{"formula": "SrTiIrO6", "sg": "P312", "xc": "r²SCAN", "CBM effective mass [m₀]": 7.30}